Simulation summary

Within DFT-r2SCAN, Sn₃In₅ (P4/mmm, No. 123) is found to have a volume per atom of 26.8 Å³/atom.